DFT results

| formula | space group | system | functional | remark | result |
|---|---|---|---|---|---|
| BaLa4Cr4TiO15 | C2/c, no. 15 | - | r²SCAN+U shifted to the HSE06 gap | - | refractive index at long wavelengths 2.23; electronic permittivity 4.96; refractive index at 589 nm 2.29; birefringence at long wavelengths 0.029; birefringence at 589 nm 0.034; Abbe number 25 |
| MoCrSi4 | C2/m, no. 12 | - | r²SCAN | - | mean Bader charge (Mo) 0.11 e; mean Bader charge (Cr) 0.42 e; mean Bader charge (Si) -0.13 e |
| glassy S0.65Ge0.21Te0.14 | - | - | r²SCAN+rVV10 | a learned potential made the glass | density 3.083 g/cm³; Young's modulus 14.307 GPa; mean coordination 2.453; mean bond length 2.277 Å; formation energy -0.138 eV/atom |
| Mn3PaO8 | C2/m, no. 12 | - | HSE | - | sizes of the largest moments within atomic spheres (Mn) 3.09 μB; sizes of the largest moments within atomic spheres (O) 0.25 μB |
| BaBiO(BO3) | Pnma, no. 62 | - | r²SCAN | - | hole mass (along c) 5.0 m_e; hole mass (along b) 6.3 m_e; hole mass (along a) 7.9 m_e |
| Ca2CdSbBi | Cmc21, no. 36 | (100)-oriented surface, t_film = 7.0 Å | r²SCAN | - | surface electron affinity 3.67 eV |
| RbPmSe2 | R-3m, no. 166 | - | r²SCAN+rVV10 | 4f levels left out | computed least direct gap 2.76 eV |
| Hg3Cd4O6(OH)Cl | C2/m, no. 12 | (001)-oriented surface | r²SCAN+rVV10 | the crystal distorts in a learned potential | surface semilocal ionisation energy 7.91 eV; surface semilocal electron affinity 6.85 eV |
| BaZr0.095Ti0.905O3 | Pm-3m, no. 221 | random alloy | r²SCAN | The cell didn't keep the structure that is given, since the atoms of one kind of site moved 0.13 Å together, so its values are those of a distorted form | mean lengths of the given structures bonds (Zr–O) 2.10 Å; mean lengths of the given structures bonds (Ti–O) 2.02 Å |
| VMn4Co10Si5 | R-3m, no. 166 | - | r²SCAN | - | formation energy -0.49 eV/atom |
| BaCu2H4 | Cc | - | r²SCAN | - | energy above hull 48 meV/atom; cohesive energy 2.99 eV/atom; density 5.00 g/cm³ |
| cubic SiC2N4(110)/tetragonal ZnGeP2(110) heterojunction | - | - | r²SCAN+rVV10 with HSE06 band edges | - | valence offset (film less substrate) -2.65 eV; conduction offset (film less substrate) 1.05 eV |